Simulation summary

Compound; Space group; System; Theory; Remark; Result; experiment
HfMoO4; I41/a; -; r²SCAN+U; -; "highest magnetic moment on any atom 1.26 Bohr magnetons; net magnetization 0.37 T; magnetic energy difference ΔE = E_other − E_FM (lowest-energy other order) 2 meV per magnetic atom"; -
Ti2MnPdPt2Al2; P-4m2; -; r2SCAN; -; magnetic moment 0.00 μB per atom; -
NaNdSeS; R3m; -; r²SCAN+rVV10; -; formation energy -2.02 eV/atom; -
Li2C2; Immm; -; r2SCAN; -; "energy above the convex hull 11 meV atom⁻¹; cohesive energy 4.67 eV/atom; mass per unit volume 1.35 g cm⁻³"; density 1.3 g/cm³ (orthorhombic)
sodium dysprosium selenide (NaDySe2); R-3m; Se vacancy (V_Se), growth conditions giving the lowest defect formation energy; r²SCAN+rVV10 with HSE06 band edges; further charges may be stable; "energy of formation for net charge +2 with the electron chemical potential at the VBM -2.52 eV; energy of formation for net charge +1 with the electron chemical potential at the VBM -1.04 eV; energy of formation for net charge 0 with the electron chemical potential at the VBM 1.24 eV"; -
lanthanum platinum antimonide (LaPt2Sb2); P2_1/m; -; r2SCAN; -; D(E_F) with spin-orbit interaction 0.34 per eV per atom; -
rubidium silver manganese chloride (RbAg2MnCl6); P-1; -; r²SCAN+U+rVV10; -; splitting between the top valence band and the next same-spin band 0.15 eV; -
MnIn; Pm-3m; -; PBEsol; "not the ground state; without LO-TO splitting"; ω_max(Γ) 192 1/cm; -